Calculated properties

When Be4P2Se (I-4m2) is calculated with r²SCAN+rVV10, the calculated bandgap energy is 1.35 eV.

We ran DFT (PBE) on LaHf3N5 (Cmcm) and found that its shear modulus G is 114.1 GPa and its Young's modulus (Y) is 287 GPa.

We ran r²SCAN+rVV10 on AgCsH2 (P4/mmm, #123) and found that its cell volume per atom is 23.0 Å³/atom.

We ran DD-r²SCANH with spin-orbit coupling on Ag2Cl4Zn (I-42m, #121) and found that its calculated bandgap energy is 5.32 eV.